First-principles data

compound  symmetry  theory  result
La2MgGe2  P4/mbm  PBE  conventional cell volume (10 atoms) 261.9 Å³
CaCoRuGe2  I-4m2  r2SCAN  cell volume 170.8 Å³; number of formula units Z 2
Mg4SnS4Te  R3m  HSE06  unit cell volume (hexagonal axes) 613.5 Å³; number of atoms in the cell 30
monoclinic Ga2S3  Cc  r2SCAN  unit cell volume (Z = 4) 437.9 Å³
SrIrIn2  Cmcm  r2SCAN  unit cell volume 388.3 Å³; number of formula units Z 4
NbMo  Cmmm  PET-OMAD-S (machine-learned potential)  conventional cell volume (4 atoms) 65.24 Å³
WSe3  Pm-3m  PBEsol  unit-cell volume 116.8 Å³; number of atoms in the cell 4
Ta2WB4  Imm2  PBEsol  cell volume (14 atoms) 139.3 Å³
SiS2  Pnnm  r2SCAN  conventional cell volume (6 atoms) 102.9 Å³
Mg2Sn4S5Se  Pmm2  HSE06  unit cell volume 276.2 Å³; number of formula units Z 1
CaSrZr2O6  Amm2  MACE-MPA-0 (machine-learned potential)  unit cell volume 297.1 Å³; number of formula units Z 2
crocoite (PbCrO4)  -  PBE+U  unit-cell volume (Z = 4) 375.1 Å³
ZnSe  Fm-3m  PBEsol  unit cell volume 146.9 Å³; number of formula units Z 4; volume per atom 18.36 Å³
CuNb2Te4  P21/m  r²SCAN+rVV10  cell volume V (Z = 2) 346.9 Å³
orthorhombic GeS  Pnma  rev-vdW-DF2  unit cell volume (8 atoms) 166.6 Å³
BiSO  I4/mmm  r2SCAN  unit cell volume 226.9 Å³; number of formula units Z 4; volume per atom 18.91 Å³